| crystal | symmetry | functional | remark | result |
|---|---|---|---|---|
| NaAgNpCl6 | P-31c | r2SCAN+rVV10 | - | total magnetic moment 3.00 μB/formula unit |
| Ba2CoB2O6 | R-3m | SOGGA | another spin order may be lower | net magnetic moment per f.u. 3.00 μ_B |
| Ba2Zn5Sn | Cmcm | r²SCAN | - | total magnetic moment per formula unit 0.4 μB |
| CrTiCN | Pm | r²SCAN | - | total spin moment per formula unit 0.00 μB |
| CrFe | Pmma | mBEEF | doubtful; another spin order may be lower | net magnetic moment 0.76 μB/formula unit |
| Mn2V3GaS8 | R-3m | HSE | not the ground state | magnetic moment 16.00 μB/formula unit |
| Hg8Nb8O25Se3 | P-4 | r²SCAN | - | net moment 0.00 μB/formula unit |
| Cu2ZnGeSe4 | I-4 | r²SCAN | - | magnetic moment 0.00 μB per formula unit |